* Ba2HfTiO6 (P4/mmm), gap: G0W0: the Bethe-Salpeter equation (on r2SCAN's bands) lowest singlet exciton binding energy from the Bethe–Salpeter equation 0.320 eV, energy of the first bright exciton relative to the lowest singlet 0.000 meV, energy of the first non-dark singlet exciton relative to the lowest singlet 0.000 meV, total oscillator strength density of the lowest-lying bright exciton 0.53 per nm³, lowest bright exciton oscillator strength for optimally polarised light 0.8 per nm³, ΔE_ST 15.7 meV
* Mg2TiO4 (P4322), gap: HSE06: the Bethe-Salpeter equation (on r2SCAN's bands) lowest singlet exciton binding energy from the Bethe–Salpeter equation 1.446 eV, first bright exciton energy above S_1 0.000 meV, energy of the first non-dark singlet exciton relative to the lowest singlet 0.000 meV, total oscillator strength density of the lowest-lying bright exciton 0.14 per nm³, lowest bright exciton oscillator strength for optimally polarised light 0.4 per nm³, ΔE_ST 137.2 meV
* triclinic GeK10O16P4 (P1), gap: G0W0: the Bethe-Salpeter equation (on r2SCAN's bands) lowest singlet exciton binding energy from the Bethe–Salpeter equation 1.316 eV, first bright exciton energy above S_1 0.000 meV, energy of the first non-dark singlet exciton relative to the lowest singlet 0.000 meV, total oscillator strength density of the lowest-lying bright exciton 0.59 per nm³, lowest bright exciton oscillator strength for optimally polarised light 1.8 per nm³, ΔE_ST 1524.2 meV
* BaBi2O6 (P-31m): the Bethe-Salpeter equation (on r2SCAN's bands) lowest singlet exciton binding energy from the Bethe–Salpeter equation 0.470 eV, ΔE_ST 355.5 meV, lowest bright exciton oscillator strength for optimally polarised light 0.8 per nm³, total oscillator strength density of the lowest-lying bright exciton 0.51 per nm³, energy of the first non-dark singlet exciton relative to the lowest singlet 55 meV, first bright exciton energy above S_1 55 meV